Mg2ZnHg7S6Se4 (C2, no. 5) / r2SCAN meta-GGA / unit cell volume (40 atoms) 1042 Å³
BaMg2CdGa (I4mm, no. 107) / OFR2 / unit cell volume (Z = 2) 266.1 Å³
CsMnFeTe3 (Imm2, no. 44) / r²SCAN+rVV10 / unit cell volume 870.7 Å³ / number of atoms in the cell 24
MoW3O12 (Pm, no. 6) / GGA-PBEsol / unit cell volume 222.8 Å³ / number of formula units Z 1
2H-MoSe2 / optB86b-vdW / unit cell volume 123.1 Å³ / number of formula units Z 2 / volume per atom 20.52 Å³
SrYMgTaO6 (Pc) / r2SCAN meta-GGA / unit cell volume 244.4 Å³ / number of atoms in the cell 20
GeSiSe4 (P2_1/c, no. 14) / r²SCAN+rVV10 / unit cell volume (24 atoms) 644.2 Å³
Ni3P2 (I4/mmm, no. 139) / r2SCAN meta-GGA / unit cell volume 263.8 Å³ / number of atoms in the cell 20
211 MAX phase V2AlC / r2SCAN meta-GGA / unit cell volume (Z = 2) 94.61 Å³ / volume per atom 11.83 Å³
Ba2ZrTiO6 (P4/mmm, no. 123) / GGA-PBEsol / unit cell volume 136.2 Å³ / number of formula units Z 1
MgRhIrGa (F-43m, no. 216) / r2SCAN meta-GGA / unit cell volume 223.5 Å³ / number of atoms in the cell 16
AuAg2Bi2 (Cmce, no. 64) / PET-OMAD-S (machine-learned potential) / unit cell volume 449.1 Å³ / number of formula units Z 4 / volume per atom 22.46 Å³